DFT results

[rVV10] AlB2N2P (Cm): volume of the unit cell (12 atoms) = 164.8 Å³
[PBEsol] TiCrCo2Sb2 (R3m): unit cell volume (hexagonal axes, Z = 3) = 289.9 Å³, volume per atom = 16.11 Å³
[MACE-MPA-0 (machine-learned potential)] TiAlN2 (P4/mmm): cell volume V = 36.63 Å³, number of atoms in the cell = 4, volume per atom = 9.158 Å³
[r²SCAN+D3(BJ)] PtTa2Te6 (C2/m): cell volume (Z = 2) = 487.7 Å³, volume per atom = 27.09 Å³
[LDA] CaO (burnt lime): volume of the unit cell (Z = 4) = 104.8 Å³
[PET-OMat-S (machine-learned potential)] TaNbO5 (P2/m): unit-cell volume = 255.0 Å³, number of atoms in the cell = 14, volume per atom = 18.21 Å³
[PBE] Pb3Si5C4 (P3m1): volume of the conventional unit cell (12 atoms) = 214.5 Å³
[r²SCAN] Zn2H4C(CO3)2 (Cm): cell volume (30 atoms) = 295.2 Å³
[SevenNet-l3i5+D3(BJ) (machine-learned potential)] Cd4SnSiO8 (P3m1): volume of the unit cell = 200.8 Å³, number of atoms in the cell = 14, volume per atom = 14.34 Å³
[LDA] Zr2N (P42/mnm): volume of the conventional unit cell (6 atoms) = 92.50 Å³, volume per atom = 15.42 Å³
[vdW-DF-cx] CsNbS3 (Pm-3m): unit cell volume = 117.4 Å³, number of atoms in the cell = 5
[r²SCAN] Zr6Rh5Pt (Immm): conventional cell volume (24 atoms) = 430.3 Å³, volume per atom = 17.93 Å³